Simulation summary

| Crystal | Space group | Method | Seebeck coefficient S (undoped, DOS scattering, 900 K) [uV/K] |
|---|---|---|---|
| Sr2SnS3 | Immm | r2SCAN with spin–orbit coupling | -560 |